* CrRh4 (space group I4/m), +1% uniaxial strain along [100]: GGA-PBEsol lowest q = 0 optical phonon frequency ν$_{opt}$ (minus sign if imaginary) 161.8 1/cm
* MnPt$_7$ (space group Fm$\bar{3}$m, No. 225): r²SCAN (remark: not the ground state) lowest q = 0 optical phonon frequency ν$_{opt}$ (minus sign if imaginary) 84.58 1/cm
* cadmium indium selenide (CdIn$_2$Se$_4$) (space group I4/m, No. 87): PBEsol+D3(BJ) lowest q = 0 optical phonon frequency ν$_{opt}$ (minus sign if imaginary) 47.73 1/cm
* Ga$_5$AlN$_6$ (space group Cmmm, No. 65), -1% biaxial strain parallel to (001): r²SCAN lowest q = 0 optical phonon frequency ν$_{opt}$ (minus sign if imaginary) 150.0 1/cm, one-third of the trace of the high-frequency dielectric tensor 6.718, n$_{avg}$ (long-wavelength limit, mean over directions) 2.592
* CaScAu$_2$Ga$_2$ (space group P$\bar{3}$m1, No. 164): HSE lowest q = 0 optical phonon frequency ν$_{opt}$ (minus sign if imaginary) 64.70 1/cm
* Zr6In2N (space group Fm-3m): PET-OMAD-S (machine-learned potential) lowest q = 0 optical phonon frequency ν$_{opt}$ (minus sign if imaginary) 101.5 1/cm
* ZrZnAl2 (space group P4/mmm): GGA-PBEsol lowest q = 0 optical phonon frequency ν$_{opt}$ (minus sign if imaginary) 137.6 1/cm
* TiZr$_2$Al (space group I4/mmm, No. 139): PET-MAD-S 1.6 (machine-learned potential) lowest q = 0 optical phonon frequency ν$_{opt}$ (minus sign if imaginary) 101.5 1/cm
* Cu2InGaTe4 (space group I-42m), +1.5% biaxial strain in the (001) plane: GGA-PBEsol lowest q = 0 optical phonon frequency ν$_{opt}$ (minus sign if imaginary) 48.77 1/cm
* NbVRh$_6$ (space group P$\bar{6}$m2, No. 187): r²SCAN lowest q = 0 optical phonon frequency ν$_{opt}$ (minus sign if imaginary) 108.1 1/cm
* TiV2O4 (space group Imma): MACE-MPA-0 (machine-learned potential) (remark: doubtful) lowest q = 0 optical phonon frequency ν$_{opt}$ (minus sign if imaginary) 147.6 1/cm
* LiTcCl$_6$ (space group C2/m, No. 12): rVV10 lowest q = 0 optical phonon frequency ν$_{opt}$ (minus sign if imaginary) 60.95 1/cm